First-principles data

[r2SCAN] EuB2H6 [C2/m]: field gradient Vzz (Eu) = 7.70 ×10²¹ V/m², field gradient's asymmetry (Eu) = 0.11, quadrupole coupling size (Eu) = 168 MHz, highest NQR line (Eu) = 50.3 MHz, field gradient Vzz (B) = -0.91 ×10²¹ V/m², field gradient's asymmetry (B) = 0.46
[r2SCAN] Sr2Rh4Bi3 [Cmce]: field gradient Vzz (Sr) = 4.09 ×10²¹ V/m², field gradient's asymmetry (Sr) = 0.17, quadrupole coupling size (Sr) = 30.2 MHz, highest NQR line (Sr) = 5.02 MHz